formula & symmetry & system & theory & remark & result & experimental value \\
\hline
ordered Sc$_{0.5}$In$_{0.5}$N & No. 160 & - & MS2 & - & hole mass (harmonic mean over directions) 0.908 m_e & - \\
2H-SiC & P63mc & +2.25% shear strain between [0001] and [11-20] & GFN1-xTB (tight binding) & - & hole mass (harmonic mean over directions) 1.046 m_e; energy relative to the unstrained cell 1.918 meV/atom; shear stress 2.413 GPa & unstrained SiC (α, P63mc): hole mass 1 m_e (weighted average) \\
PbTi$_2$SnO$_6$ & No. 225 & - & DFT (r2SCAN) & - & hole mass (harmonic mean over directions) 0.414 m_e & - \\
lithium fluoride & No. 225 & +1% [001] uniaxial strain & DFT (r2SCAN) & doubtful & hole mass (harmonic mean over directions) 2.284 m_e & - \\
ordered Mg$_{0.75}$Hg$_{0.25}$Se & No. 215 & - & DFT (PBEsol) & - & hole mass (harmonic mean over directions) 0.351 m_e; shear modulus (Hill average) 14.66 GPa; Young's modulus (Hill average) 39.97 GPa; elastic constant C11 59.49 GPa; elastic constant C12 43.00 GPa & - \\
rock-salt barium monoselenide & No. 225 & P = 6 GPa & GLLB-SC & - & hole mass (harmonic mean over directions) 0.478 m_e & - \\
ordered Ba$_3$Si$_{0.5}$Ge$_{0.5}$O$_5$ & No. 121 & ε$_{biax}$ = -0.5% in the (110) plane & DFT (r2SCAN) & doubtful & hole mass (harmonic mean over directions) 1.225 m_e & - \\
LaLuAl$_2$O$_6$ & No. 123 & - & DFT (PBEsol) & doubtful & hole mass (harmonic mean over directions) 0.843 m_e & - \\
ordered SrTe$_{0.25}$S$_{0.75}$ & No. 221 & - & SCAN & - & hole mass (harmonic mean over directions) 0.466 m_e; highest zone-centre vibration of the computed cell 187.7 cm⁻¹; energy of mixing from SrS and SrTe in the Fm-3m structure 87.62 meV/atom & - \\
tetragonal lead(II) titanate & - & P = 10 GPa & GLLB-SC & - & hole mass (harmonic mean over directions) 0.499 m_e & - \\
Na$_2$LiS$_3$ & No. 38 & ε$_{biax}$ = +2% in the (001) plane & DFT (r2SCAN) & - & hole mass (harmonic mean over directions) 0.896 m_e & - \\
ordered MgSn$_{0.5}$Si$_{0.5}$O$_3$ & No. 146 & ε$_{biax}$ = +1.5% in the (0001) plane & DFT (PBE) & doubtful & hole mass (harmonic mean over directions) 2.414 m_e & - \\
ordered SrHf$_{0.5}$Zr$_{0.5}$O$_3$ & No. 123 & keeping the Sr$_2$HfTiO$_6$ lattice & AM05 & doubtful & hole mass (harmonic mean over directions) 1.162 m_e & - \\
vanadium(V) oxide arsenate & No. 2 & ε$_{biax}$ = +3% in the (001) plane & DFT (LDA) & doubtful & hole mass (harmonic mean over directions) 6.401 m_e & - \\
ordered Ga$_{0.75}$Al$_{0.25}$P & No. 121 & keeping the Ga$_3$AlAs$_4$ lattice & GLLB-SC & - & hole mass (harmonic mean over directions) 0.240 m_e & - \\
PbGePBr & No. 31 & - & rev-vdW-DF2 & - & hole mass (harmonic mean over directions) 0.389 m_e & - \\
SI & No. 41 & keeping the SBr lattice & rev-vdW-DF2 & - & hole mass (harmonic mean over directions) 0.471 m_e & - \\
BN & F-43m & -0.5% biaxial strain in the (111) plane & non-SCC DFTB (tight binding) & - & hole mass (harmonic mean over directions) 0.634 m_e; energy relative to the unstrained cell 0.735 meV/atom; mean in-plane stress, positive in tension -3.770 GPa & - \\
SrPb3Te4 & Pm-3m & - & DFT (PBEsol) & - & hole mass (harmonic mean over directions) 0.124 m_e; shear modulus (Hill average) 22.90 GPa; Young's modulus (Hill average) 58.23 GPa; highest zone-centre vibration of the computed cell 143.1 cm⁻¹; Poisson's ratio (Hill average) 0.272; longitudinal speed of sound in a polycrystal 3.140 km/s & - \\
GaAlP2 & P-4m2 & +1% biaxial strain in the (001) plane & DFT (PBEsol) & - & hole mass (harmonic mean over directions) 0.296 m_e; shear modulus (Hill average) 48.88 GPa; Young's modulus (Hill average) 122.5 GPa; elastic constant C11 155.9 GPa; elastic constant C12 32.10 GPa & - \\
antifluorite Li2Se & Fm-3m & +1.5% biaxial strain in the (001) plane, other dimensions held & LDA+SOC & - & hole mass (harmonic mean over directions) 0.543 m_e & - \\
ScLuAl$_2$O$_6$ & No. 164 & - & DFT (PBEsol) & - & hole mass (harmonic mean over directions) 1.185 m_e & - \\
Li$_2$SbNbO$_6$ & No. 148 & - & DFT (PBEsol) & - & hole mass (harmonic mean over directions) 2.093 m_e & - \\
NaTaN$_2$ & No. 166 & ε$_{biax}$ = -2.4% in the (11$\bar{2}$0) plane & rev-vdW-DF2 & - & hole mass (harmonic mean over directions) 0.374 m_e & - \\
KBiHf$_2$O$_6$ & No. 38 & P = 15 GPa & DFT (PBE) & - & hole mass (harmonic mean over directions) 1.631 m_e & - \\
MgGe$_2$ZrO$_5$ & No. 156 & - & DFT (LDA) & - & hole mass (harmonic mean over directions) 3.976 m_e & - \\
calcium dicarbide & No. 139 & P = 10 GPa & SCAN & doubtful & hole mass (harmonic mean over directions) 2.023 m_e & - \\
vacancy-ordered double perovskite Cs2SnCl6 & Fm-3m & at 6 GPa & GLLB-SC & doubtful & hole mass (harmonic mean over directions) 1.206 m_e & - \\
zinc telluride & No. 216 & - & revPBE+D3(BJ) & - & hole mass (harmonic mean over directions) 0.202 m_e & hole mass 0.6 m_e (300 K) \\
sodium azide & No. 166 & P = 5 GPa & PBEsol+D3(BJ) & - & hole mass (harmonic mean over directions) 1.889 m_e & - \\
TiNiSi & F-43m & - & DFT (LDA) & - & hole mass (harmonic mean over directions) 1.154 m_e & - \\
ordered ZnS$_{0.8}$Se$_{0.2}$ & No. 160 & +1% [1$\bar{1}$00] uniaxial strain & DFT (PBEsol) & - & hole mass (harmonic mean over directions) 0.386 m_e; energy relative to the unstrained cell 0.434 meV/atom; uniaxial stress, positive in tension 0.884 GPa & - \\